DFT results

Task: estimate the DFT (r2SCAN) result for Cs2Hg3Sn2S8 [P-1].
Answer: volume of the conventional unit cell 457.4 Å³ and number of atoms in the cell 15

Q: What does SevenNet-l3i5+D3(BJ) (machine-learned potential) give for NaHO [P4/nmm]?
A: The volume of the conventional unit cell is 60.98 Å³ and the number of formula units Z is 2.

Q: What does DFT (r2SCAN) give for ordered Hf₀.₂₅Ti₀.₇₅ [P6₃/mmc]?
A: The cell volume is 149.2 Å³ and the number of atoms in the cell is 8.

Q: What does PET-MAD-S 1.6 (machine-learned potential) give for BiZnRbF₆ [P312]?
A: The volume of the unit cell (Z = 1) is 173.9 Å³.

Q: What does DFT (r2SCAN) give for BiIn₈ [I4/mmm]?
A: The unit cell volume is 491.9 Å³ and the number of atoms in the cell is 18.

Task: estimate the r2SCAN+rVV10 result for Ga₂Te₂Se [Cc].
Answer: cell volume (Z = 4) 587.2 Å³ and volume per atom 29.36 Å³

Q: What does DFT (PBEsol) give for PdV [P4/nmm]?
A: The conventional cell volume (Z = 2) is 55.40 Å³ and the volume per atom is 13.85 Å³.

Task: estimate the DFT (r2SCAN) result for SnAlSr [P3m1].
Answer: unit cell volume (3 atoms) 88.02 Å³